GaCuTeS (Cc), substitutional Si impurity at the Ga site
functional: r2SCAN with HSE06 band edges
number of unpaired electrons in the +1 charge state: 0.00
number of unpaired electrons in the 0 charge state: 1
number of unpaired electrons in the -1 charge state: 0.00

M'-LuTaO4 (P2/c), Cl on O's site, site 4g at 0.25 0.08 0.59
functional: r2SCAN with HSE06 band edges
remark: further charges may be stable
number of unpaired electrons in the +1 charge state: 0.00
number of unpaired electrons in the 0 charge state: 1

PbTiO3 (C2/c), Ni on Ti's site, site 4e at 0 0.7 0.25
functional: r2SCAN with HSE06 band edges
remark: further charges may be stable
number of unpaired electrons in the +4 charge state: 0.00
number of unpaired electrons in the +2 charge state: 0.00
number of unpaired electrons in the 0 charge state: 0.00
number of unpaired electrons in the -1 charge state: 1
number of unpaired electrons in the -2 charge state: 2

AgNb(PO4)2 (C2/m), W on Nb's site
functional: r2SCAN with HSE06 band edges
number of unpaired electrons in the +1 charge state: 0.00
number of unpaired electrons in the 0 charge state: 1
number of unpaired electrons in the -1 charge state: 2